DFT results

- chalcopyrite CdSnAs2 [I-42d], In on Cd's site: HSE06 hybrid DFT (remark: further charges may be stable) (+1/0) charge transition level above the VBM 0.28 eV, (+1/0) charge transition level below the CBM 0.00 eV
- Ti4MoGeSi2 [Cmcm]: DFT (PBEsol) bulk modulus B 163 GPa
- ordered Mg0.75Cd0.25At2 [I-42m]: HSE06+D3 atomic volume 44.9 Å³/atom
- amorphous C76Si14O10 (2.637 g/cc): r2SCAN+rVV10 (remark: a learned potential made the glass; this method failed its lab check; its conductivities tend to be low) Allen-Feldman thermal conductivity at 300 K 1.45 W m-1 K-1, coefficient of thermal diffusivity at 300 K 0.747 mm²/s
- Al2MgSiAs4 [Pmc2_1]: r2SCAN meta-GGA magnetic moment 0.00 μB/atom
- Zn3HgCd2S6 [P3m1]: Stillinger-Weber (force field) elastic stiffness constant C44 27.84 GPa, isotropic Poisson ratio (VRH) 0.316, vL (polycrystal) 5.011 km s⁻¹, polycrystalline transverse sound velocity 2.600 km s⁻¹, elastic Debye temperature θD 308.2 K
- β-CuSe: r2SCAN meta-GGA L* 63, CIELAB a* -12, b* (CIELAB color) 10, C* (CIELAB color) 16
- Sc2KRbS4 [P-6m2]: r2SCAN meta-GGA E_above_hull 1 meV/atom, cohesive energy Ec 4.70 eV atom⁻¹, ρ_calc 3.01 g/cc
- CuRhZr4 [P4/mmm]: r2SCAN meta-GGA absorption cross section per unit volume of a small sphere in water from 400 to 700 nm 14 μm²/μm³, absorption cross section per unit volume of a small sphere in water from 700 to 1350 nm 4.7 μm²/μm³
- NiMoP8 [P-31c]: r2SCAN+SOC (remark: The undoped crystal's own electrons and holes change the coefficient by 10 μV/K or more up to 10²¹ per cm³ at 300 K, up to 10²¹ at 600 K and up to 10²¹ at 900 K, and the second set's often at heavier doping and lower temperature too. Those values hang on the overlap, and on giving electrons and holes the same relaxation time. r2SCAN can close a real gap. HSE06 gives these bands no gap) intrinsic σ/τ along the a axis at 300 K 28 ×10¹⁸ per Ω m s, intrinsic σ/τ along the a axis at 600 K 36 ×10¹⁸ per Ω m s, intrinsic σ/τ along the a axis at 900 K 47 ×10¹⁸ per Ω m s, intrinsic σ/τ along c at 300 K 59 ×10¹⁸ per Ω m s, intrinsic σ/τ along c at 600 K 71 ×10¹⁸ per Ω m s, intrinsic σ/τ along c at 900 K 81 ×10¹⁸ per Ω m s
- CuNi3La2P4 [P-4m2]: r2SCAN meta-GGA bulk modulus B 131 GPa
- cubic BaSi2: r2SCAN+SOC (remark: The undoped crystal's own electrons and holes change the coefficient by 10 μV/K or more up to 10¹⁸ per cm³ at 300 K, up to 10²⁰ at 600 K and up to 10²⁰ at 900 K, and the second set's often at heavier doping and lower temperature too. Those values hang on the gap, and on giving electrons and holes the same relaxation time. r2SCAN usually makes a gap too narrow. HSE06 gives these bands a gap of 0.36 eV) ratio of electrical conductivity to relaxation time at 300 K without doping 0.21 ×10¹⁸ per Ω m s, ratio of electrical conductivity to relaxation time at 600 K without doping 2.9 ×10¹⁸ per Ω m s, ratio of electrical conductivity to relaxation time at 900 K without doping 8.2 ×10¹⁸ per Ω m s